Simulation summary

| Compound | Space group | System | Functional | Remark | Result |
|---|---|---|---|---|---|
| orthorhombic K<sub>2</sub>PbAs<sub>2</sub> | Ibam, orthorhombic | - | r²SCAN | - | Θ<sub>D</sub> (elastic) 126.5 K |
| SnSSe (Se fraction 0.1) | Pnma, orthorhombic | substitutionally disordered alloy | HSE | - | bandgap to the zone-center conduction band edge 1.47 eV; band gap from the valence band maximum to the conduction band edge near k = (0, 0.49, 0.12) 1.50 eV |
| Nb5Ru10AlB4 | P4/m | - | r²SCAN | - | abs(C<sub>Q</sub>) for B 0.158 MHz; highest B NQR frequency 0.082 MHz |
| cubic Ca<sub>2</sub>Ge | - | Ge<sub>i</sub> center | r2SCAN with HSE06 band edges | further charges may be stable | trap level E<sub>t</sub> − E<sub>v</sub> (2+/+) 0.61 eV; trap depth E<sub>c</sub> − E<sub>t</sub> (2+/+) 0.42 eV; trap level E<sub>t</sub> − E<sub>v</sub> (+/0) 0.88 eV; donor ionization energy (+/0) 0.15 eV |
| orthorhombic MgZr<sub>5</sub>Rh<sub>6</sub> | Immm, orthorhombic | - | r²SCAN | - | principal component of the electric field gradient at the magnesium site -0.31 ×10²¹ V/m²; η of the EFG at Mg 0.54; abs(C<sub>Q</sub>) for Mg 1.47 MHz; highest Mg NQR frequency 0.419 MHz |
| monoclinic ordered Sc<sub>0.625</sub>Ga<sub>0.375</sub>N | P2/m, monoclinic | - | r²SCAN | - | reciprocal of the direction-averaged inverse hole effective mass 0.527 m₀ |
| trigonal Ni<sub>2</sub>CuAl<sub>3</sub> | P3m1, trigonal | - | EAM (force field) | doubtful: it relaxed to a cell whose proportions differ from the given one's by over 8% | single-crystal elastic constant C44 28.70 GPa; Hill-averaged Poisson ratio 0.329; v<sub>L</sub> (polycrystal) 4.711 km s⁻¹; polycrystalline shear wave velocity 2.379 km s⁻¹; Θ<sub>D</sub> (elastic) 329.3 K |
| trigonal Ba<sub>5</sub>Pt<sub>2</sub>O<sub>9</sub> | P321, trigonal | V<sub>Ba</sub> center, site 1a at 0 0 0 | r2SCAN with HSE06 band edges | further charges may be stable | zero-phonon energy for electron capture at a centre of charge -1 2.71 eV; Franck–Condon shift for electron capture at charge -1 0.60 eV; mean phonon energy ħω for electron capture at q = -1 61 meV; lower-bound Huang-Rhys factor for capture of an electron by the defect with charge -1 9.8; classical barrier for nonradiative electron capture in the -1 charge state 1.86 eV; luminescence peak if a centre of charge -1 captures an electron radiatively 2.11 eV |
| orthorhombic Ba<sub>2</sub>CrS<sub>3</sub> | Pnma, orthorhombic | - | r2SCAN+rVV10 | - | elastic modulus c<sub>44</sub> 22.5 GPa; elastic modulus c<sub>55</sub> 21.5 GPa; elastic modulus c<sub>66</sub> 30.3 GPa |
| tetragonal SrIn<sub>2</sub>Sn<sub>2</sub> | I4/mmm, tetragonal | - | HSE | - | calculated band gap 0.00 eV |
| CaAg | Cmcm | - | r²SCAN | - | high-frequency edge of the phonon DOS 178 1/cm; average phonon frequency 111 1/cm; first-moment Debye temperature 212 K; largest phonon band gap 8 1/cm; phonon zero-point energy E<sub>ZP</sub> 20.6 meV/atom; specific heat at constant volume at 298 K 0.328 J/g·K |
| InB2 | P6/mmm | - | OFR2 | - | ΔE<sub>f</sub> 0.47 eV atom⁻¹ |